{"formula": "BP3N6", "sg": "P1", "xc": "r²SCAN", "unit cell volume [Å³]": 99.40, "number of atoms in the cell": 10}
{"formula": "Zr2PdCu3Al2", "sg": "P3m1", "xc": "HSE06", "unit cell volume [Å³]": 127.1, "number of atoms in the cell": 8}